First-principles data

According to DFT (r2SCAN), UIrAl (P6̄2m) has a bulk modulus of 146 GPa.
At the DFT (r2SCAN) level, MgIn2Ga6 (P6/mmm) shows an imaginary part of the dielectric constant due to interband transitions at 3 eV of 12 and an imaginary part of the dielectric constant due to interband transitions at 5 eV of 2.9.